Calculated properties

r2SCAN+rVV10 gives CsPbAlSe₃ (Cmcm, orthorhombic) a hull distance of 81 meV/atom, an E_coh of 3.69 eV/atom, a mass per unit volume of 5.11 g/cc and a formation energy E_f calculated with spin–orbit coupling (SOC) of -1.028 eV/atom.
DFT-r2SCAN predicts that KTl2Sc3F12 (R-3m) has a hull distance of 16 meV/atom, an E_coh of 5.16 eV/atom, a mass per unit volume of 4.31 g/cc and a formation energy E_f calculated with spin–orbit coupling (SOC) of -3.602 eV/atom.
r2SCAN+U predicts that NaAgPuBr₅ (C2/c, monoclinic) has a hull distance of 42 meV/atom and a mass per unit volume of 4.72 g/cc.
r2SCAN+rVV10 predicts that NaMgIn2Cl5 (Cmc21) has a hull distance of 62 meV/atom, an E_coh of 3.25 eV/atom and a mass per unit volume of 3.18 g/cc.
r2SCAN+rVV10 predicts that CsSrMnS₄ (P2₁/m, monoclinic) has a hull distance of 91 meV/atom, an E_coh of 3.98 eV/atom and a mass per unit volume of 3.50 g/cc.
r2SCAN+rVV10 predicts that C7H8N2O (C2/c) has a hull distance of 167 meV/atom, an E_coh of 4.90 eV/atom and a mass per unit volume of 1.40 g/cc.
DFT-r2SCAN gives Ba₂BiPaO₆ (Fm3̄m, cubic) a hull distance of 64 meV/atom, an E_coh of 5.89 eV/atom, a mass per unit volume of 7.52 g/cc and a formation energy E_f calculated with spin–orbit coupling (SOC) of -2.869 eV/atom.
r2SCAN+rVV10 predicts that C₉H₁₀NO₁₂Tb (P1̄, triclinic) (remark: 4f levels left out) has a hull distance of 101 meV/atom and a mass per unit volume of 2.49 g/cc.
r2SCAN+U predicts that Ti₁₁O₁₈ (P1, triclinic) has a hull distance of 37 meV/atom and a mass per unit volume of 4.25 g/cc.
r2SCAN+U predicts that TlCoSbF₆ (P3, trigonal) has a hull distance of 82 meV/atom, a mass per unit volume of 5.36 g/cc and a formation energy E_f calculated with spin–orbit coupling (SOC) of -2.245 eV/atom.
r2SCAN+rVV10 gives K₂CdI₂Br₂ (Ama2, orthorhombic) a hull distance of 11 meV/atom, an E_coh of 2.72 eV/atom, a mass per unit volume of 3.85 g/cc and a formation energy E_f calculated with spin–orbit coupling (SOC) of -1.417 eV/atom.
r2SCAN+U+rVV10 gives Tl2Fe2Br7 (Cm) a hull distance of 88 meV/atom, a mass per unit volume of 4.62 g/cc and a formation energy E_f calculated with spin–orbit coupling (SOC) of -0.715 eV/atom.
r2SCAN+rVV10 predicts that K₂Mn₃Se₄ (Ibam, orthorhombic) has a hull distance of 0.0 meV/atom, an E_coh of 3.74 eV/atom and a mass per unit volume of 4.00 g/cc.
r2SCAN+U predicts that AgCuSbO₄ (Imma, orthorhombic) has a hull distance of 48 meV/atom, a mass per unit volume of 6.61 g/cc and a formation energy E_f calculated with spin–orbit coupling (SOC) of -1.063 eV/atom.
r2SCAN+rVV10 predicts that Pb₃SI₃Br (P2₁/m, monoclinic) has a hull distance of 0.0 meV/atom, an E_coh of 3.06 eV/atom, a mass per unit volume of 6.64 g/cc and a formation energy E_f calculated with spin–orbit coupling (SOC) of -0.691 eV/atom.
r2SCAN+U+rVV10 gives Co₅(TeO₃)₄Br₂ (C2/c, monoclinic) a hull distance of 0.0 meV/atom, a mass per unit volume of 5.39 g/cc and a formation energy E_f calculated with spin–orbit coupling (SOC) of -1.165 eV/atom.
r2SCAN+U+rVV10 gives CsYFeCl₆ (C2, monoclinic) a hull distance of 50 meV/atom and a mass per unit volume of 2.76 g/cc.
DFT-r2SCAN predicts that CuBeF5 (C2/c) has a hull distance of 30 meV/atom, an E_coh of 4.15 eV/atom and a mass per unit volume of 3.58 g/cc.
r2SCAN+rVV10 gives Cs4Tc6Se13 (C2/c) a hull distance of 0.0 meV/atom, an E_coh of 4.27 eV/atom and a mass per unit volume of 5.59 g/cc.
r2SCAN+rVV10 predicts that RaBiBS4 (C2/m) has a hull distance of 0.0 meV/atom, an E_coh of 4.36 eV/atom, a mass per unit volume of 5.29 g/cc and a formation energy E_f calculated with spin–orbit coupling (SOC) of -1.059 eV/atom.
DFT-r2SCAN predicts that Cs₂Cr₄O₁₃ (P2₁/c, monoclinic) has a hull distance of 18 meV/atom, an E_coh of 4.64 eV/atom and a mass per unit volume of 3.30 g/cc.
r2SCAN+rVV10 predicts that Rb2HgPaCl6 (R3) has a hull distance of 100 meV/atom, an E_coh of 3.74 eV/atom, a mass per unit volume of 3.46 g/cc and a formation energy E_f calculated with spin–orbit coupling (SOC) of -2.020 eV/atom.
DFT-r2SCAN predicts that LuTaO₄ (lutetium orthotantalate) (I4₁/a, tetragonal) has a hull distance of 14 meV/atom, an E_coh of 7.45 eV/atom, a mass per unit volume of 9.80 g/cc and a formation energy E_f calculated with spin–orbit coupling (SOC) of -3.506 eV/atom. Measurements on LuTaO4 (phase not stated) find a density of 9.75 g/cm³.
r2SCAN+U gives K₂BaNpO₅ (Immm, orthorhombic) a hull distance of 13 meV/atom and a mass per unit volume of 5.40 g/cc.
DFT-r2SCAN predicts that Ca₃(BO₃)₂ (tricalcium borate) (R3̄c, rhombohedral) has a hull distance of 0.0 meV/atom, an E_coh of 6.39 eV/atom and a mass per unit volume of 3.13 g/cc. In experiments on it, the density is 3.1 g/cm³.
DFT-r2SCAN predicts that Rb₃YbV₂O₈ (P3̄m1, trigonal) has a hull distance of 0.0 meV/atom, an E_coh of 5.31 eV/atom, a mass per unit volume of 4.54 g/cc and a formation energy E_f calculated with spin–orbit coupling (SOC) of -2.725 eV/atom.
r2SCAN+U predicts that K₂Ca₂NpO₆ (C2/m, monoclinic) has a hull distance of 22 meV/atom and a mass per unit volume of 4.31 g/cc.
DFT-r2SCAN predicts that AgScF₄ (Cmmm, orthorhombic) has a hull distance of 75 meV/atom, an E_coh of 4.89 eV/atom and a mass per unit volume of 4.09 g/cc.
r2SCAN+rVV10 gives NaSbTe₂ (R3̄m, rhombohedral) a hull distance of 0.0 meV/atom, an E_coh of 2.77 eV/atom, a mass per unit volume of 5.36 g/cc and a formation energy E_f calculated with spin–orbit coupling (SOC) of -0.522 eV/atom. In experiments on NaSbTe2 (cubic, Fm-3m), the density is 5.24 g/cm³ (calculated from lattice parameters; quenched, metastable).
r2SCAN+U predicts that Cs₂AgCeI₆ (Fm3̄m, cubic) has a hull distance of 18 meV/atom and a mass per unit volume of 4.56 g/cc.
r2SCAN+rVV10 predicts that Rb₃Ag₃P₂ (R3̄m, rhombohedral) has a hull distance of 0.0 meV/atom, an E_coh of 2.77 eV/atom and a mass per unit volume of 4.78 g/cc.
r2SCAN+rVV10 gives CsInP₂Se₇ (C2, monoclinic) a hull distance of 25 meV/atom, an E_coh of 3.17 eV/atom and a mass per unit volume of 4.38 g/cc.